First-principles data

- rhombohedral CuGaO₂ (011̄2) on cubic InAs (100), lattice match 2: r²SCAN+rVV10 separation work 0.804 J m-2, shortest interatomic distance across the interface 2.19 Å, interface dipole 0.119 eV
- melt-quenched amorphous Hf₂₉.₅Si₆.₆Al₂.₇O₃₀.₆N₃₀.₆: r²SCAN+rVV10 (remark: a learned potential made the glass) specific heat capacity in the harmonic approximation at 100 K 0.115 J/g·K, specific heat capacity in the harmonic approximation at 150 K 0.169 J/g·K, specific heat capacity in the harmonic approximation at 200 K 0.214 J/g·K, specific heat capacity in the harmonic approximation at 250 K 0.250 J/g·K, specific heat capacity in the harmonic approximation at 300 K 0.277 J/g·K, specific heat capacity in the harmonic approximation at 400 K 0.314 J/g·K
- monoclinic IrSn₃S₈ [C2/m]: r²SCAN+rVV10 Fermi-level DOS projected onto Sn 5s orbitals (per eV per Sn atom) 0.017, Fermi-level DOS projected onto Sn 5p orbitals (per eV per Sn atom) 0.029, Fermi-level DOS projected onto Ir 5d orbitals (per eV per Ir atom) 0.83, Fermi-level DOS projected onto S 3p orbitals (per eV per S atom) 0.46
- trigonal AcCaNaCl₆ [P3̄1c]: r²SCAN+rVV10 EFG tensor eigenvalue Vzz for Na 0.22 ×10²¹ V/m², quadrupole asymmetry parameter for sodium 0.00, unsigned quadrupole coupling constant (QCC) of Na 0.549 MHz, highest Na NQR frequency 0.274 MHz, EFG tensor eigenvalue Vzz for Ca 0.63 ×10²¹ V/m², quadrupole asymmetry parameter for calcium 0.00
- Mg6Sn2Si [Immm], holes: r²SCAN+SOC (remark: The undoped crystal's own electrons and holes change the coefficient by 10 μV/K or more up to 10¹⁸ per cm³ at 300 K, up to 10¹⁹ at 600 K and up to 10²⁰ at 900 K, and the second set's often at heavier doping and lower temperature too. Those values, of which some even have their sign reversed, hang on the gap, and on giving electrons and holes the same relaxation time. r2SCAN usually makes a gap too narrow. HSE06 gives these bands a gap of 0.26 eV) Seebeck coefficient at 600 K and a carrier concentration of 1e+18 cm⁻³ -86 μV K⁻¹, Seebeck coefficient at 600 K and a carrier concentration of 1e+19 cm⁻³ 136 μV K⁻¹, Seebeck coefficient at 600 K and a carrier concentration of 1e+20 cm⁻³ 188 μV K⁻¹, Seebeck coefficient at 600 K and a carrier concentration of 1e+21 cm⁻³ 69 μV K⁻¹
- CaVSbO6 [P-31c]: r²SCAN nearest-neighbour bond length d(V–O) 1.88 Å, nearest-neighbour bond length d(Sb–O) 1.98 Å, nearest-neighbour bond length d(Ca–O) 2.40 Å
- Li2PtO2 [Immm]: HSE06 E_f -1.4 eV atom⁻¹
- Pd5AuGa6 [Cmmm]: r²SCAN CIE L* 82, a* value 0.00, colour coordinate b* 7, CIELAB chroma C* 7
- orthorhombic Nb₃SnK₂O₉ [Pmm2]: r²SCAN total magnetic moment per atom 0.0 μB per atom
- MgAg2Zn9 [P6/mmm]: r²SCAN average Mg Bader charge 1.57 e, average Ag Bader charge -0.40 e, average Zn Bader charge -0.08 e
- monoclinic V₂Ti₂O₇ [C2/m]: r²SCAN+U atomic volume 12 Å3/atom
- tetragonal Sn₂Ag₆Ca [P4/mmm]: SevenNet-l3i5 (machine-learned potential) (remark: doubtful: it relaxed to a cell whose proportions differ from the given one's by over 8%) lowest ω_opt(Γ) (< 0 if imaginary) 46.85 cm⁻¹
- TlCuHfSe3 [Cmcm]: r²SCAN (remark: without LO-TO splitting) highest phonon wavenumber at q = 0 (without LO–TO splitting) 212 cm⁻¹
- melt-quenched amorphous Hf-Al-O (cation ratio Hf:Al = 85:15): r²SCAN with HSE06's shift (remark: a learned potential made the glass) calculated optical gap E_opt from Tauc extrapolation 5.530 eV, optical constant n at 633 nm 2.042
- monoclinic NaSi₂As₃ [Cc]: a fit to the RPA's screening (on r²SCAN's bands) inverse screening length 1.15 Å⁻¹
- orthorhombic GaZnBa [Cmce]: r²SCAN ρλ along the worst axis 51.2 ×10⁻¹⁶ Ω m²
- cubic Ba₄GeAs₄ [P4̄3n]: r²SCAN+rVV10 bulk elastic modulus 41 GPa
- orthorhombic SnHgCu₂Te₄ [Pnma]: r²SCAN+rVV10 density 6.59 g cm⁻³, ΔE vs. competing phases 44 meV/atom, atomisation energy per atom 2.93 eV atom⁻¹ [experiment: SnHgCu2Te4 (tetragonal, I-42m): density = 6.66 g/cm³ (directly measured, not X-ray)]
- monoclinic SnCdAg₂SeS₃(112̄) [Cm], Se-terminated, with Sn beneath, from the bulk band edges: r²SCAN+rVV10 E_vac − E_CBM 5.1 eV
- cubic MgCa₃O [Pm3̄m]: r²SCAN atomic volume 24 Å3/atom
- orthorhombic Co₄Zr₃Ge₄ [Immm], (001) biaxial strain, ε∥ = -2.4%, ε⊥ = 0: GGA-PBEsol lowest ω_opt(Γ) (< 0 if imaginary) 104.2 cm⁻¹
- tetragonal ScPdTeO₆ [P4₂nm]: r²SCAN atomisation energy per atom 4.69 eV atom⁻¹, spin-orbit-corrected formation energy per atom -1.639 eV atom⁻¹
- trigonal V₂Zn₂BaO₈ [P3̄]: r²SCAN (remark: without LO-TO splitting) highest phonon wavenumber at q = 0 (without LO–TO splitting) 995 cm⁻¹
- tetragonal TaHfLuO₆ [P4₂nm]: HSE06+BSE (remark: doubtful) lowest direct exciton binding energy 0.586 eV, real part of the complex refractive index at 589 nm with excitonic effects 2.202